LiZnF3 in Pm-3m was studied in PET-OMAD-S (machine-learned potential), where its unit cell volume equals 62.42 Å³ and its number of formula units Z equals 1.
Within r2SCAN+rVV10, Cs2CuHgCl6 in P42/mnm is found to have a unit cell volume (20 atoms) of 557.6 Å³.
Within r2SCAN, ordered In0.5Al1.5O3 in R32 is found to have a unit cell volume (hexagonal axes, 240 atoms) of 2292 Å³.
Within SevenNet-0 (machine-learned potential), Ga5Al3N3Sb5 in P3m1 (remark: doubtful: it relaxed to a cell whose proportions differ from the given one's by over 8%) is found to have a unit cell volume (Z = 1) of 351.0 Å³.
Within SevenNet-0 (machine-learned potential), LaPd2Ga in P63/mmc is found to have a unit cell volume of 166.6 Å³ and a number of atoms in the cell of 8.
PdNiGe2 in Pmn21 was studied in r2SCAN, where its unit cell volume (Z = 2) equals 118.5 Å³.
Within WC, Sr2NiAuP2 in P-6m2 is found to have a unit cell volume of 127.7 Å³ and a number of formula units Z of 1.
LiMnAs in P4/nmm was studied in r2SCAN+rVV10, where its unit cell volume (Z = 2) equals 102.6 Å³.
Within SOGGA, ZrCu2Sn in P63/mmc is found to have a unit cell volume (Z = 2) of 130.6 Å³ and a volume per atom of 16.32 Å³.
Within rev-vdW-DF2, Hf3ZrS4Se4 in P-3m1 is found to have a unit cell volume of 281.5 Å³, a number of formula units Z of 1 and a volume per atom of 23.45 Å³.
Within r2SCAN+rVV10, K2AgEuCl6 in R-3m is found to have a unit cell volume (hexagonal axes) of 895.2 Å³ and a number of formula units Z of 3.
Within r2SCAN+rVV10, MgSn5N4 in R-3m is found to have a unit cell volume (hexagonal axes, 30 atoms) of 525.0 Å³ and a volume per atom of 17.50 Å³.
Cs2CdSnBr5Cl in Amm2 was studied in PBEsol, where its unit cell volume (20 atoms) equals 697.7 Å³ and its volume per atom equals 34.89 Å³.
TiVGe in I4/mmm was studied in PET-OMat-S (machine-learned potential), where its unit cell volume (Z = 4) equals 182.2 Å³.
Within HSE06, RbMgBiBr6 in P312 is found to have a unit cell volume of 346.6 Å³ and a number of atoms in the cell of 9.
Within r2SCAN, In2Ga2P3As in Pm is found to have a unit cell volume of 188.7 Å³ and a number of formula units Z of 1.
KTmS2 in R-3m was studied in r2SCAN+rVV10, where its unit cell volume (hexagonal axes, Z = 3) equals 295.2 Å³.
Within AM05, BaCa2Sn in Cmcm is found to have a unit cell volume (Z = 4) of 615.7 Å³.
Within PBEsol, Mg2Sb2S4BrCl in Cm is found to have a unit cell volume (20 atoms) of 446.3 Å³.
Within PBE+D3(BJ), SnZnO2 in P4mm is found to have a unit cell volume (Z = 1) of 66.98 Å³.
FeNi in Pm-3m was studied in PBEsol, where its unit cell volume equals 22.05 Å³ and its number of formula units Z equals 1.
Nb6MoSn in Pm-3 was studied in r2SCAN, where its unit cell volume equals 144.8 Å³ and its number of formula units Z equals 1.
Within optB86b-vdW, Cu2HgSnSe2S2 in C2 is found to have a unit cell volume of 370.6 Å³, a number of atoms in the cell of 16 and a volume per atom of 23.16 Å³.
K2ClI in Amm2 was studied in rev-vdW-DF2, where its unit cell volume equals 290.7 Å³ and its number of formula units Z equals 2.
Within r2SCAN, LiAg3Ta4O12 in Pm is found to have a unit cell volume of 238.4 Å³ and a number of atoms in the cell of 20.
rock-salt TaC was studied in PBEsol+SOC, where its unit cell volume (8 atoms) equals 87.80 Å³.
Within r2SCAN, NiPd5Cu4 in P4/mmm is found to have a unit cell volume of 131.8 Å³, a number of atoms in the cell of 10 and a volume per atom of 13.18 Å³.
Sc4ZrHg in P4/mmm was studied in PBEsol, where its unit cell volume (6 atoms) equals 134.8 Å³.
Within r2SCAN+rVV10, Pb(AsF6)F2 in C2/m is found to have a unit cell volume of 591.6 Å³ and a number of formula units Z of 4.
Ca3GaAs3 in Pnma was studied in r2SCAN, where its unit cell volume equals 685.7 Å³ and its number of atoms in the cell equals 28.
Zn4Te2SSe in Amm2 was studied in PET-OMAD-S (machine-learned potential), where its unit cell volume equals 388.0 Å³ and its number of formula units Z equals 2.
CsKMoBr6 in F-43m was studied in r2SCAN, where its unit cell volume (36 atoms) equals 1200 Å³.